Computed values

Sc$_2$PdAg (P4/mmm); r²SCAN; surface energy of the lowest termination of the easiest face 1.30 J/m²; work function of the lowest termination of the easiest face 4.06 eV